{"compound": "Ge2SiN4", "space_group": "P21/m", "system": "(010) surface, 6.1 Å film", "method": "HSE06@PBE", "calculated band gap [eV]": 2.50}
{"compound": "HgHf5F2", "space_group": "P3m1, #156", "method": "r²SCAN+rVV10", "net magnetic moment [μB/atom]": 0.00}
{"compound": "BeKP", "space_group": "P-6m2, #187", "method": "HSE06", "calculated least direct gap [eV]": 2.07}
{"compound": "MgSiS3", "space_group": "R-3, #148", "method": "PBEsol", "formation energy [eV/atom]": -0.90}
{"compound": "ZrO(SO4)", "space_group": "I-4m2", "method": "HSE06", "calculated band gap [eV]": 5.31}
{"compound": "calcite-type AlBO3", "space_group": "R-3c", "method": "DD-r²SCANH", "calculated band gap [eV]": 10.16}
{"compound": "AgRu2W", "space_group": "Fm-3m, #225", "method": "PBEsol", "volume [Å³/atom]": 14.7}
{"compound": "MoCrKS4", "space_group": "Pm, #6", "method": "r²SCAN+rVV10", "density [g/cm³]": 3.46, "energy above competing phases [meV/atom]": 143, "cohesive energy [eV/atom]": 4.30}